crystal & symmetry & case & functional & remark & result \\
\hline
cubic rubidium lithium dysprosium bromide (Rb$_2$LiDyBr$_6$) & No. 225 & (1 1 0) surface plane, terminated by half a plane of Br over Rb$_2$LiDyBr$_2$, from the bulk band edges & hybrid DFT (HSE06) & 4f levels left out & VBM depth below vacuum 7.76 eV \\
MnNi4Zn3 & R-3m & - & DFT (r2SCAN) & metallic, and in good metals electrons carry most of the heat & K/G 2.44; longitudinal sound velocity 5.44 km s⁻¹; transverse sound velocity 2.80 km s⁻¹; Debye sound velocity v$_D$ 3.14 km s⁻¹; Debye temperature 411 K; glass limit of κ$_{lat}$ 1.2 W m-1 K-1 \\